DFT results

formula; space group; theory; electronic density of states at the Fermi level N(E_F) [per eV per atom]
Pt₂EuCa₃Si₆; P6/mmm, #191; r²SCAN; 0.24
CuTlFr₂Br₆; Fm3̄m, #225; r²SCAN+rVV10; 0.30
V₂RhSrO₈; P3̄m1, #164; r²SCAN; 0.36
Al₅Sr₂Ba; P6₃/mmc, #194; r²SCAN; 0.39
AlZn₃Nb₂; R3̄m, #166; r²SCAN; 0.50
ZnAuIrTi; P4mm, #99; r²SCAN; 0.49
Cu₂Ir₃RuB₃; Amm2, #38; r²SCAN; 0.43
SnPd₂Mg₃; Cmmm, #65; r²SCAN; 0.24
Mg4Zn3Ga4; P2/m; r²SCAN; 0.27
Al₂NiFe; Fm3̄m, #225; r²SCAN; 0.31
Fe₈Mn₄GeSi₃; R3̄m, #166; r²SCAN; 0.54
Sc2Ti2CBi2; I4/mmm; r²SCAN; 0.56
Sc4Co2Ir; R-3m; r²SCAN; 0.36
SrPdAl4; Pmma; r²SCAN; 0.28
MnFe14Ga; Cmmm; r²SCAN; 0.71
Rh₃Zr₂Hf₃; Immm, #71; r²SCAN; 0.57
Zn₂Pt₉Fe; P4/mmm, #123; r²SCAN; 0.78
Tl₄Sr₉H; I4/m, #87; r²SCAN; 0.97
Al₃AgY; I4̄m2, #119; r²SCAN; 0.22
RhFeTi₂Sb₂; R3m, #160; r²SCAN; 0.34
AgNaCl₅; C2/c, #15; r²SCAN+rVV10; 0.097
MgPt6Al; P4/mmm; r²SCAN; 0.73
CaLa6Te8; Fm-3m; r²SCAN+rVV10; 0.34
SrPdGa; P-6m2; r²SCAN; 0.70